First-principles data

r2SCAN+rVV10 gives cubic Ti2TaMo (No. 216) a ΔHf of -0.04 eV atom⁻¹.
r2SCAN+rVV10 predicts that orthorhombic YB3O6 (No. 60) has a minimum optical vibrational frequency of 34 cm⁻¹, a highest zone-centre vibrational frequency including the LO shift of 1560 cm⁻¹, a combined spectral width of the hyperbolic regions of 745 cm⁻¹ and a lowest polar transverse optical phonon frequency ωTO of 115 cm⁻¹.
DFT (PBE) predicts that tetragonal TlCrCl3 (No. 87) has a ρ_calc of 4.31 g/cc, an energy relative to competing phases of 11 meV atom⁻¹ and a cohesive energy of 3.12 eV atom⁻¹.
DD-RSH-CAM with spin-orbit coupling predicts that rhombohedral Ca2TeI2 (No. 166) has a calculated E_gap of 3.99 eV.
r2SCAN+U gives monoclinic FeThI5Br (No. 9) a ρ_calc of 4.88 g/cc and an energy relative to competing phases of 20 meV atom⁻¹.
r2SCAN+rVV10 gives trigonal NaLiZnTe2 (No. 156) a V/N of 25.7 Å³/atom.
PBEsol+U+V gives Ruddlesden-Popper Sr2TiO4 (No. 139) (element: Ti) an average linear-response Hubbard U of 6.02 eV, a mean linear-response V (metal–ligand) of 1.48 eV and a fraction of d character at the top of the valence band in PBEsol+U+V of 0.0 %.
r2SCAN+U gives tetragonal RbCoO2 (No. 122) a ρ_calc of 4.56 g/cc and an energy relative to competing phases of -35 meV atom⁻¹. In experiments on RbCoO2 (orthorhombic, Pbca), the density is 4.46 g/cm³ (powder, directly measured, not X-ray density).